Computed values

tetragonal BaPbF4 in P4/mmm | vdW-DF | unit cell volume (Z = 1): 116.6 Å³ | volume per atom: 19.44 Å³
CuHg2GaS4 in I-42m | DFT-r2SCAN | unit cell volume: 353.7 Å³ | number of formula units Z: 2
tetragonal Ag5Li3 in P4/mmm | DFT-PBEsol | unit cell volume (8 atoms): 135.5 Å³
BeLi2Br4 in I-42m | DFT-PBEsol | unit cell volume: 360.5 Å³ | number of atoms in the cell: 14
trigonal GaAl5B2N8 in P3m1 | DFT-PBEsol | unit cell volume: 151.4 Å³ | number of formula units Z: 1
monoclinic K3In2I5 in C2/m | PET-MAD-S 1.6 (machine-learned potential) | unit cell volume (20 atoms): 873.4 Å³
tetragonal Nd3Si6N11 in P4bm | DFT-r2SCAN | unit cell volume: 494.0 Å³ | number of atoms in the cell: 40 | volume per atom: 12.35 Å³
cubic Ti2NbIn in Fm-3m | DFT (LDA) | unit cell volume (Z = 4): 270.6 Å³ | volume per atom: 16.91 Å³
hexagonal NaBa2Ag6 in P6/mmm | DFT-r2SCAN | unit cell volume: 241.2 Å³ | number of formula units Z: 1
NiFe2O4 in P4122 | DFT-r2SCAN | unit cell volume (28 atoms): 286.4 Å³
Fe4SnSe3S2 in P-1 | r2SCAN+rVV10 | unit cell volume: 870.8 Å³ | number of atoms in the cell: 40
orthorhombic In2HfO5 in Pnma | DFT-r2SCAN | unit cell volume: 409.6 Å³ | number of atoms in the cell: 32
monoclinic C9Si7 in Pm | DFT-PBEsol | unit cell volume (16 atoms): 159.7 Å³
SrCuOS in Cmcm | DFT-PBE | unit cell volume (16 atoms): 312.9 Å³
monoclinic SiCO4 in P2 | DFT-PBEsol | unit cell volume: 171.9 Å³ | number of atoms in the cell: 18
tetragonal PrMnO4 in I41/amd | DFT-r2SCAN | unit cell volume (Z = 4): 349.4 Å³
monoclinic Al2Si2O7 in C2/m | MACE-MPA-0 (machine-learned potential) | unit cell volume (Z = 2): 221.9 Å³
orthorhombic InVO4 | N12 | unit cell volume (24 atoms): 327.3 Å³
1T-NbTe2 in P-3m1 | r2SCAN+rVV10 | unit cell volume (3 atoms): 81.51 Å³
LaPtAl2Ge in I4mm | DFT-PBE | unit cell volume: 203.0 Å³ | number of formula units Z: 2 | volume per atom: 20.30 Å³
tetragonal BeSnSb2 in I-42d | r2SCAN+rVV10 | unit cell volume (16 atoms): 447.4 Å³ | volume per atom: 27.96 Å³
orthorhombic CuNiBr4 in Pmn21 | r2SCAN+U+rVV10 | unit cell volume (Z = 2): 287.3 Å³
trigonal BeHg3Te4 in P3m1 | DFT-r2SCAN | unit cell volume: 257.7 Å³ | number of atoms in the cell: 8
rhombohedral Sr2Hg4CdIn in R-3m | PET-MAD-S 1.6 (machine-learned potential) | unit cell volume (hexagonal axes, Z = 3): 633.7 Å³